- Mn3FeN4 (I-42m): r2SCAN logarithmic volume derivative of the magnetic moment 0.90, modulus of hydrostatic compression 155 GPa
- C4H14MnN8O6 (P-1): r2SCAN+rVV10 logarithmic volume derivative of the magnetic moment -0.02, modulus of hydrostatic compression 15.7 GPa
- Al4Ru5Mn (P4/mmm): r2SCAN logarithmic volume derivative of the magnetic moment 1.82, modulus of hydrostatic compression 217 GPa
- Pr3Mn4Sn4 (Immm): r2SCAN (remark: 4f moments left out) logarithmic volume derivative of the magnetic moment 0.38, modulus of hydrostatic compression 68.5 GPa
- PdMnAs (P-62m): r2SCAN logarithmic volume derivative of the magnetic moment 0.44, modulus of hydrostatic compression 119 GPa
- BiPd6Ba12 (Im-3): r2SCAN logarithmic volume derivative of the magnetic moment 0.26, modulus of hydrostatic compression 18.3 GPa
- CuLa6Sb2 (P-62m): r2SCAN+rVV10 logarithmic volume derivative of the magnetic moment 2.30, modulus of hydrostatic compression 45.4 GPa
- Pt2Ag2O7 (Fd-3m): r2SCAN logarithmic volume derivative of the magnetic moment 1.62, modulus of hydrostatic compression 183 GPa
- La2Ga2Al (C2/m): r2SCAN logarithmic volume derivative of the magnetic moment 0.22, modulus of hydrostatic compression 55.6 GPa
- MnCrTe3 (R-3): r2SCAN+rVV10 logarithmic volume derivative of the magnetic moment 0.61, modulus of hydrostatic compression 56.6 GPa
- Co13Y3B2 (P6/mmm): r2SCAN logarithmic volume derivative of the magnetic moment 0.96, modulus of hydrostatic compression 160 GPa
- Pt2GdGe2 (P4/nmm): r2SCAN logarithmic volume derivative of the magnetic moment 0.02, modulus of hydrostatic compression 143 GPa